First-principles data

germanium disulfide in Fdd2, +1.5% shear strain between [001] and [010]; PBEsol (remark: without LO-TO splitting); maximum zone-center phonon frequency (no LO-TO splitting) 428 cm^-1